* monoclinic Mn2BaO4 (P21/m): r2SCAN+U wavenumber of the softest optical phonon 70 cm^-1